{"formula": "SrO₃", "sg": "Aea2", "xc": "SevenNet-0 (machine-learned potential)", "remark": "doubtful: it relaxed to a cell whose proportions differ from the given one's by over 8%", "cell volume [Å³]": 237.1, "number of atoms in the cell": 16}
{"formula": "Mg5ZnO6", "sg": "Amm2", "xc": "GGA-PBEsol", "cell volume [Å³]": 266.5, "number of atoms in the cell": 24}
{"formula": "Li₂TaNbS₆", "sg": "R3", "xc": "MACE-MPA-0 (machine-learned potential)", "cell volume (hexagonal axes, 30 atoms) [Å³]": 589.1}
{"formula": "Cs₃RbTh₂Te₆", "sg": "C2/m", "xc": "r2SCAN+rVV10", "cell volume [Å³]": 1061, "number of formula units Z": 2, "volume per atom [Å³]": 44.21}
{"formula": "CaIrN", "sg": "P4₂/mmc", "xc": "r2SCAN+SOC", "cell volume [Å³]": 98.92, "number of formula units Z": 2}
{"formula": "TaSiC₂", "sg": "R3m", "xc": "rev-vdW-DF2", "cell volume (hexagonal axes) [Å³]": 152.8, "number of atoms in the cell": 12}
{"formula": "KAgNaIrH₆", "sg": "F-43m", "xc": "PET-MAD-S 1.6 (machine-learned potential)", "cell volume [Å³]": 450.7, "number of atoms in the cell": 40, "volume per atom [Å³]": 11.27}
{"formula": "Cl", "sg": "Cmce", "xc": "rev-vdW-DF2", "cell volume (8 atoms) [Å³]": 203.3}
{"formula": "Ba₄PbO₆", "sg": "R-3c", "xc": "r²SCAN", "cell volume (hexagonal axes) [Å³]": 1232, "number of formula units Z": 6}
{"formula": "Cr₃Fe₂Pt", "sg": "P3m1", "xc": "GGA-PBEsol", "cell volume (Z = 1) [Å³]": 69.79}
{"formula": "Ti₂VC₃", "sg": "Immm", "xc": "rMS-RPBEl", "cell volume (Z = 2) [Å³]": 117.3, "volume per atom [Å³]": 9.776}
{"formula": "CaAgHgCl₅", "sg": "C2/c", "xc": "r2SCAN+rVV10", "cell volume [Å³]": 935.0, "number of atoms in the cell": 32, "volume per atom [Å³]": 29.22}
{"formula": "WCoCu₄", "sg": "F-43m", "xc": "MACE-MPA-0 (machine-learned potential)", "cell volume [Å³]": 286.6, "number of atoms in the cell": 24, "volume per atom [Å³]": 11.94}
{"formula": "RuTeSe", "sg": "P2/m", "xc": "SCAN+rVV10", "cell volume (6 atoms) [Å³]": 123.0}
{"formula": "zinc blende ZnTe", "xc": "GGA-PBE", "cell volume [Å³]": 236.0, "number of atoms in the cell": 8}
{"formula": "Ta₃Au", "sg": "Fm-3m", "xc": "PW91", "cell volume [Å³]": 287.4, "number of atoms in the cell": 16, "volume per atom [Å³]": 17.97}
{"formula": "Ti₄AuC₂As", "sg": "P-6m2", "xc": "r²SCAN", "cell volume [Å³]": 108.5, "number of atoms in the cell": 8}
{"formula": "LiCuGa₂SeS₃", "sg": "Cm", "xc": "PET-OMat-S (machine-learned potential)", "cell volume (16 atoms) [Å³]": 325.4, "volume per atom [Å³]": 20.34}
{"formula": "Zr₃Pt", "sg": "P6₃/mmc", "xc": "LDA", "cell volume (8 atoms) [Å³]": 152.9}
{"formula": "Pd2GeSi", "sg": "Pmc21", "xc": "r²SCAN", "cell volume [Å³]": 123.8, "number of formula units Z": 2}
{"formula": "TlCuO₂", "sg": "Cmcm", "xc": "r²SCAN", "cell volume (Z = 4) [Å³]": 270.9}
{"formula": "PdAuAg₂Sn₆", "sg": "P2", "xc": "r²SCAN", "cell volume [Å³]": 234.5, "number of atoms in the cell": 10}
{"formula": "Li₃AgB₄C₄", "sg": "P2/m", "xc": "PET-MAD-S 1.6 (machine-learned potential)", "cell volume [Å³]": 100.2, "number of atoms in the cell": 12, "volume per atom [Å³]": 8.354}
{"formula": "Ga₆As₅Sb", "sg": "P-4m2", "xc": "GFN1-xTB (tight binding)", "cell volume [Å³]": 298.7, "number of formula units Z": 1}